## V₂Pt₃ (space group #139)
LDA results
unit cell volume (10 atoms): 137.2 Å³

## CdMg₄S₂Se₃ (space group #44)
mBEEF results
unit-cell volume: 504.3 Å³
number of formula units Z: 2

## InSbSe (space group #62)
r2SCAN results
cell volume (12 atoms): 369.0 Å³

## LiLuNiPb (space group #216)
LDA results
conventional cell volume: 259.7 Å³
number of atoms in the cell: 16
volume per atom: 16.23 Å³